Crystal  Symmetry  Functional  Result
NaH₂AsO₄·H₂O  P2₁/m  r2SCAN+rVV10  mean Bader charge (Na) 0.90 e; mean Bader charge (H) 0.64 e; mean Bader charge (As) 2.81 e; mean Bader charge (O) -1.25 e
ScPSe₂S₂  P1̄  r2SCAN+rVV10  mean Bader charge (Sc) 1.83 e; mean Bader charge (P) 1.00 e; mean Bader charge (Se) -0.54 e; mean Bader charge (S) -0.88 e
CdGaCl₃ (cadmium gallium chloride)  Pnma  r2SCAN+rVV10  mean Bader charge (Cd) 1.21 e; mean Bader charge (Ga) 0.75 e; mean Bader charge (Cl) -0.65 e
C₂H₄LiO₅P  P2₁/c  r2SCAN+rVV10  mean Bader charge (Li) 0.91 e; mean Bader charge (H) 0.39 e; mean Bader charge (C) 0.51 e; mean Bader charge (P) 3.66 e; mean Bader charge (O) -1.43 e
C₁₄H₁₂Br₂N₂Pb  C2/c  r2SCAN+rVV10  mean Bader charge (N) -1.33 e; mean Bader charge (H) 0.07 e; mean Bader charge (Pb) 1.25 e; mean Bader charge (C) 0.14 e; mean Bader charge (Br) -0.68 e
NdAsO₄ (neodymium(III) arsenate)  P2₁/c  DFT (r2SCAN)  mean Bader charge (Nd) 2.34 e; mean Bader charge (As) 2.82 e; mean Bader charge (O) -1.29 e
C₁₃H₁₅FO₂  P1̄  r2SCAN+rVV10  mean Bader charge (C) 0.18 e; mean Bader charge (H) 0.04 e; mean Bader charge (O) -1.12 e; mean Bader charge (F) -0.70 e
Ti5MoPt2  I4/mmm  DFT (r2SCAN)  mean Bader charge (Ti) 1.08 e; mean Bader charge (Mo) -1.82 e; mean Bader charge (Pt) -1.79 e